| compound | symmetry | method | unit-cell volume [Å³] | number of formula units Z | volume per atom [Å³] |
|---|---|---|---|---|---|
| orthorhombic intermetallic WRuIrCo | Pmmm, orthorhombic | PBEsol | 52.89 | 1 | 13.22 |